Computed values

Within SevenNet-0 (machine-learned potential), FeInAl2 [I4/mmm] is found to have a shear modulus (Hill average) of 17.80 GPa, a Young's modulus (Hill average) of 49.76 GPa, an elastic constant C11 of 99.73 GPa, an elastic constant C12 of 92.76 GPa, an elastic constant C13 of 56.18 GPa and an elastic constant C33 of 119.9 GPa. Within GGA-PBEsol, the (11-20) hexagonal Yb-Ag-Bi compound YbAgBi surface [P6_3mc] (film thickness 9.6 Å) is found to have a surface energy of 0.81 J/m2. A Cu-site vacancy (V_Cu) in tetragonal copper magnesium titanium sulfide Cu2MgTiS4 [I-42m] (in the growth regime where the defect forms most readily) was studied in r2SCAN with HSE06 band edges, where its formation energy with Fermi level in mid gap equals 0.53 eV. TiV2Se4 [C2/m] (at 600 K) was studied in r2SCAN meta-GGA, where its cubic forces at classical thermal displacements percent of harmonic equals 26, its four phonon percent of heat carrying phonons scattering equals 9 and its tunnelling percent of conductivity equals 7.